titanium dioxide(B) (space group C2/m) by DFT-r2SCAN -> valence-band hole effective mass at an angle of 4° to the reciprocal axis c* 3.5 m₀, b-axis hole mass m$_h$,b 6.1 m₀, hole mass 4° off the a-axis 13 m₀; vs measured: TiO2 (anatase, I41/amd): hole mass = 0.8 m_e
K$_2$CdC$_2$O$_6$ (space group R$\bar{3}$m) by DFT-r2SCAN -> in-plane (ab) hole effective mass 1.6 m₀, hole effective mass along the c axis 16 m₀
CuTa2O6 (space group Pmmm) by DFT-r2SCAN -> hole effective mass along the c axis 2.3 m₀, b-axis hole mass m$_h$,b 3.0 m₀, hole effective mass along a 8.5 m₀
brannerite-type manganese metavanadate (space group C2/m) by r2SCAN+U -> hole mass m$_h$ at 6 degrees from [10$\bar{1}$] 0.84 m₀, hole mass m$_h$ at 14 degrees from [101] 1.3 m₀, b-axis hole mass m$_h$,b 9.6 m₀